DFT results

Formula  Symmetry  Case  Method  Result
Rh₂YLa  P4/mmm  -  r²SCAN  energy of formation -0.75 eV/atom
GaCdCuS₃  Cm  Cu-on-Cd antisite (CuCd), in the growth that favours it most  r2SCAN with HSE06 band edges  formation energy with Fermi level in mid gap -0.06 eV
AlCoRuTi(110)  F-43m  10.4 Å film  MVS  work function 4.43 eV
CaBeNH  P3m1  -  RPA@r2SCAN  energy of formation -0.69 eV/atom